DFT results

| Compound | Space group | Method | Result |
|---|---|---|---|
| orthorhombic O1 Sn1 | Cmc2₁, no. 36 | rev-vdW-DF2 | volume of the conventional unit cell (16 atoms) 287.7 Å³; volume per atom 17.98 Å³ |
| triclinic B4 Li1 Na7 O10 | P1, no. 1 | MACE-MPA-0 (machine-learned potential) | volume of the conventional unit cell 256.9 Å³; number of formula units Z 1; volume per atom 11.68 Å³ |
| monoclinic C2 N2 S2 Zn1 | C2/m, no. 12 | LDA | volume of the conventional unit cell 223.1 Å³; number of formula units Z 2 |
| stibnite Sb₂S₃ | - | r²SCAN+D4 | volume of the conventional unit cell 498.6 Å³; number of atoms in the cell 20; volume per atom 24.93 Å³ |
| orthorhombic Br2 Cs2 F4 Ru1 | Fmmm, no. 69 | r²SCAN+rVV10 | volume of the conventional unit cell 847.4 Å³; number of atoms in the cell 36 |
| K4CdP2 | R-3m | r²SCAN+rVV10 | volume of the conventional unit cell (hexagonal axes) 742.4 Å³; number of formula units Z 3 |
| cubic Ge1 O4 W1 | P2₁3, no. 198 | r²SCAN+U | volume of the conventional unit cell (Z = 4) 389.8 Å³; volume per atom 16.24 Å³ |
| NbO2F | Cc | r2SCAN | volume of the conventional unit cell 236.8 Å³; number of formula units Z 4 |
| zinc-blende ZrC | F-43m, no. 216 | PBEsol | volume of the conventional unit cell (Z = 4) 128.4 Å³ |
| YbP | Fm-3m | PBE+D3 | volume of the conventional unit cell (8 atoms) 168.9 Å³; volume per atom 21.11 Å³ |
| rhombohedral Co4 Cu2 Ni1 | R3m, no. 160 | r2SCAN | volume of the conventional unit cell (hexagonal axes, Z = 3) 230.0 Å³ |
| Zn2ZrO4 | Fd-3m | r2SCAN | volume of the conventional unit cell (56 atoms) 655.5 Å³ |
| monoclinic Lu1 O4 Sr1 | Cm, no. 8 | PBEsol | volume of the conventional unit cell 167.2 Å³; number of atoms in the cell 12; volume per atom 13.93 Å³ |
| orthorhombic Nb1 Pd2 | Immm, no. 71 | TM | volume of the conventional unit cell (6 atoms) 92.50 Å³ |
| cubic Ca3 In2 O12 Si3 | Ia-3d, no. 230 | r2SCAN | volume of the conventional unit cell 1874 Å³; number of atoms in the cell 160 |
| Hf4BiSbAs2 | P-6m2 | r2SCAN | volume of the conventional unit cell 176.2 Å³; number of formula units Z 1 |
| tetragonal Pd2 V1 Zn1 | P4/mmm, no. 123 | SevenNet-l3i5 (machine-learned potential) | volume of the conventional unit cell (4 atoms) 58.19 Å³; volume per atom 14.55 Å³ |
| MgLa2N2 | Fmmm | r2SCAN | volume of the conventional unit cell (20 atoms) 390.2 Å³; volume per atom 19.51 Å³ |
| orthorhombic Ag2 Hg1 Se3 Si1 Te1 | Pmn2₁, no. 31 | MACE-MPA-0 (machine-learned potential) | volume of the conventional unit cell 452.5 Å³; number of formula units Z 2 |
| cubic Ge1 Ta1 | F-43m, no. 216 | r2SCAN | volume of the conventional unit cell (Z = 4) 196.6 Å³ |
| monoclinic As1 Ge1 P1 Sn1 | Cm, no. 8 | PET-OMat-S (machine-learned potential) | volume of the conventional unit cell (8 atoms) 176.0 Å³ |
| Mg5VO6 | C2/m | r²SCAN+U | volume of the conventional unit cell 452.2 Å³; number of atoms in the cell 48 |
| MgTl2As2 | R-3m | PBE+D3(BJ) | volume of the conventional unit cell (hexagonal axes) 400.7 Å³; number of formula units Z 3 |
| AuBe5-type LuCu₅ | - | PET-OMAD-S (machine-learned potential) | volume of the conventional unit cell (24 atoms) 326.5 Å³ |
| monoclinic La3 O6 Y1 | C2/m, no. 12 | r2SCAN | volume of the conventional unit cell (Z = 4) 644.0 Å³; volume per atom 16.10 Å³ |
| rhombohedral LaWN₃ | - | r2SCAN | volume of the conventional unit cell (hexagonal axes) 389.1 Å³; number of atoms in the cell 30 |
| cubic Be9 Ga6 Hf6 Ni8 | Fm-3m, no. 225 | PBE | volume of the conventional unit cell (Z = 4) 1462 Å³ |
| trigonal Al1 In2 N3 | P-3m1, no. 164 | PBEsol | volume of the conventional unit cell 66.78 Å³; number of formula units Z 1; volume per atom 11.13 Å³ |
| alpha-NaS | - | PBE | volume of the conventional unit cell 274.3 Å³; number of atoms in the cell 12; volume per atom 22.86 Å³ |
| rhombohedral As3 Ga5 P1 Sb1 | R3m, no. 160 | SevenNet-l3i5 (machine-learned potential) | volume of the conventional unit cell (hexagonal axes) 725.7 Å³; number of formula units Z 3 |
| tetragonal Cu1 Ir1 | P4/mmm, no. 123 | PET-OMAD-S (machine-learned potential) | volume of the conventional unit cell 25.71 Å³; number of formula units Z 1; volume per atom 12.85 Å³ |
| V5C4N | R-3m | PBEsol | volume of the conventional unit cell (hexagonal axes) 260.2 Å³; number of formula units Z 3 |